Formula; Space group; System; Method; Remark; (S²σ/τ)_max at T = 300 K [×10¹⁰ W/(m K² s)]; (S²σ/τ)_max at T = 600 K [×10¹⁰ W/(m K² s)]; (S²σ/τ)_max at T = 900 K [×10¹⁰ W/(m K² s)]
Ti₂Sn₃O₁₀; Cmm2, No. 35; conduction-band electrons; HSE06 with spin–orbit coupling; -; 3.0; 5.9; 8.9
ilmenite AgSbO3; R-3; electrons; r2SCAN with spin–orbit coupling; The undoped crystal's own electrons and holes change the coefficient by 10 μV/K or more up to 10¹⁸ per cm³ at 600 K and up to 10¹⁹ at 900 K, and the second set's often at heavier doping and lower temperature too. Those values hang on the gap, and on giving electrons and holes the same relaxation time. r2SCAN usually makes a gap too narrow. HSE06 gives these bands a gap of 1.79 eV; 2.1; 5.8; 10
C4H14O6P2Sn; P21/c; electrons; r2SCAN with spin–orbit coupling; -; 9.5; 18; 20
cubic CdS; F-43m, No. 216; p-type conduction; HSE06 with spin–orbit coupling; -; 16; 47; 83